First-principles data

formula	symmetry	functional	result
C10H12AgF3N2O2	P-1, #2	r2SCAN+rVV10	volume of the unit cell (60 atoms) 555.6 Å³; volume per atom 9.260 Å³
huntite-type erbium aluminum borate	-	r2SCAN	volume of the unit cell (hexagonal axes, Z = 3) 535.8 Å³
Hg3SeTe2	C2, #5	r2SCAN	volume of the unit cell 376.6 Å³; number of formula units Z 2; volume per atom 31.38 Å³
GeSn3C6	R3m, #160	LDA	volume of the unit cell (hexagonal axes) 372.8 Å³; number of formula units Z 3